Calculated properties

## VNi4Ge (C2/m)
r2SCAN results
unit-cell volume (Z = 2): 134.8 Å³

## Ga4Al3N3As4 (Imm2)
PBEsol results
unit-cell volume: 474.0 Å³
number of formula units Z: 2